Calculated properties

trigonal Ba2BO3Br [P-3m1, trigonal] by r2SCAN meta-GGA → rms displacement of Br along c at 298 K 0.120 angstrom, u_rms,⊥c(Br, 298 K) 0.132 angstrom
K3ReO2(CN)4 [P-1], holes by HSE06 + SOC (remark: The holes are so heavy that they may hop rather than move in bands, which the calculation assumes) → Seebeck coefficient at 900 K and a carrier concentration of 1e+18 cm⁻³ 774 μV/K, Seebeck coefficient at 900 K and a carrier concentration of 1e+19 cm⁻³ 575 μV/K, Seebeck coefficient at 900 K and a carrier concentration of 1e+20 cm⁻³ 376 μV/K, Seebeck coefficient at 900 K and a carrier concentration of 1e+21 cm⁻³ 166 μV/K
K2BiPuO6 [Fm-3m] by r2SCAN+U → heat of formation -2.06 eV/atom
tetragonal Ru5Ta4Mg [P4/mmm, tetragonal] by r2SCAN meta-GGA → electric field gradient Vzz at Mg -0.23 ×10²¹ V/m², electric field gradient asymmetry η at the magnesium nucleus 0.00, abs(CQ) for Mg 1.10 MHz, highest Mg NQR frequency 0.329 MHz
monoclinic Au2TeS [Cm, monoclinic] by r2SCAN + SOC (remark: The undoped crystal's own electrons and holes change the coefficient by 10 μV/K or more up to 10²⁰ per cm³ at 300 K, up to 10²¹ at 600 K and up to 10²¹ at 900 K, and the second set's often at heavier doping and lower temperature too. Those values, of which some even have their sign reversed, hang on the overlap, and on giving electrons and holes the same relaxation time. r2SCAN can close a real gap. HSE06 gives these bands no gap) → undoped thermopower S at 300 K with relaxation time inversely proportional to the DOS -41 μV/K, undoped thermopower S at 600 K with relaxation time inversely proportional to the DOS -58 μV/K, undoped thermopower S at 900 K with relaxation time inversely proportional to the DOS -57 μV/K
monoclinic CaCoP2O8 [C2/m, monoclinic] by r2SCAN+U → net magnetization 0.24 T, spin polarization at the Fermi level 97 %
hexagonal Pt3Er5 [P63/mcm, hexagonal] by r2SCAN meta-GGA → avg. Bader charge (Er) 1.37 e, avg. Bader charge (Pt) -2.24 e
orthorhombic GaAl2BAs4 [Pmm2, orthorhombic] by GFN1-xTB (tight binding) → incompressibility 76 GPa
cubic Mn2AgSe4 [Fd-3m, cubic] by r2SCAN + SOC → net spin magnetization 0.52 T
rhombohedral InHf2N [R-3m, rhombohedral] by r2SCAN meta-GGA → absorptive part ε2 of the interband dielectric function averaged from 800 to 2500 nm 26
Y3AsSe3 [Pm-3m] by HSE06 hybrid DFT → calculated bandgap 0.75 eV
A-site-ordered perovskite Fe4Cu3DyO12, at 600 kelvin by r2SCAN+U → isochoric heat capacity per unit volume 3.86 MJ/(m³ K), third-order force as a percentage of the second-order force for classical thermal displacements 20
tetragonal Ga4Pt3NiSr2 [P-4m2, tetragonal] by r2SCAN meta-GGA → ωp 4.42 eV, Fermi velocity vF (rms) 5.34 ×10⁵ m/s, interconnect figure of merit ρλ 14.2 ×10⁻¹⁶ Ω m², minimum plasma frequency 3.14 eV, largest principal plasma frequency 4.93 eV, ρλ product along the best axis 11.0 ×10⁻¹⁶ Ω m²
cubic Mg3NF3 [Pm-3m, cubic], holes by HSE06 + SOC → Seebeck coefficient at 900 K and a carrier concentration of 1e+18 cm⁻³ 842 μV/K, Seebeck coefficient at 900 K and a carrier concentration of 1e+19 cm⁻³ 644 μV/K, Seebeck coefficient at 900 K and a carrier concentration of 1e+20 cm⁻³ 446 μV/K, Seebeck coefficient at 900 K and a carrier concentration of 1e+21 cm⁻³ 257 μV/K
orthorhombic AlSr [Cmcm, orthorhombic], tin at the aluminum position (Sn_Al) (4-fold site), 1 out of 16 by r2SCAN meta-GGA → substitution energy E_sub -0.78 eV
AsS2 [C2/m] by r2SCAN+rVV10 (remark: has imaginary modes; without LO-TO splitting) → top zone-centre optical mode 486 cm-1